First-principles data

Within AM05, Ge2Si11C (space group Imm2) (+2.4% biaxial strain in the (100) plane) is found to have a calculated band gap of 0.00 eV.